Computed values

Compound  Symmetry  Functional  Result
MgSe₂  R3̄m, no. 166  DFT-r2SCAN  E_hull 117 meV/atom; cohesive energy of the solid 3.13 eV atom⁻¹; density ρ 4.07 g/cm^3
NaCu₂ThCl₈  P1̄, no. 2  r²SCAN+rVV10  hole effective mass mh* at 25° from the (100) normal 30 m_e; effective mass of holes at an angle of 14° to [011̄] 46 m_e